crystal & symmetry & theory & valence spin splitting [meV] & valence spin splitting coefficient α [eV Å] & conduction spin splitting [meV] & conduction spin splitting coefficient α [eV Å] \\
\hline
Cs₂BiSb₂ & Fmmm & r²SCAN with spin–orbit coupling & 0.00 & 0.00 & 0.00 & 0.00 \\